Simulation summary

Compound  Symmetry  Theory  MnPd3–AlPd3 mixing energy (Pm-3m endmembers as reference) [meV atom⁻¹]  Poisson's ratio νH in the Hill approximation  Longitudinal wave velocity of the polycrystalline aggregate [km s⁻¹]  Isotropic aggregate VS [km s⁻¹]  ΘD (elastic) [K]
AlMn2Pd9  P-3m1  GGA-PBEsol  -3.491  0.337  5.106  2.530  348.7